Computed values

Task: estimate the PBEsol result for CsAcMgTe3 [#63].
Answer: total magnetic moment per atom 0.00 μB/atom

Task: estimate the LDA result for a sheet of Sn2SSe [Amm2] (4 layers).
Answer: cleavage energy E_cl 0.57 J/m2

Q: What does rev-vdW-DF2 give for RbAuS [#63]?
A: The E_f is -0.79 eV atom⁻¹.

Q: What does r²SCAN give for Lu2Ru3Zn [#194]?
A: The mass density is 11.59 g/cm^3, the energy above the convex hull of competing phases is 21 meV atom⁻¹, the crystal binding energy relative to isolated atoms is 5.22 eV atom⁻¹ and the density of states at the Fermi energy is 0.77 per eV per atom.

Q: What does r²SCAN give for RbCuUS3 [#63]?
A: The mass density is 5.29 g/cm^3 and the crystal binding energy relative to isolated atoms is 4.67 eV atom⁻¹.

Task: estimate the PBE result for Pu3B2 [#38].
Answer: total magnetic moment per atom 0.00 μB/atom

Q: What does r²SCAN give for SrMnInH6 [#216]?
A: The mean atomic volume is 9.6 Å³ per atom.

Q: What does PET-OMat-S (machine-learned potential) give for Ru3Rh [P-6m2]?
A: The lowest Γ-point phonon frequency excluding acoustic modes (imaginary reported as negative) is 121.9 cm⁻¹.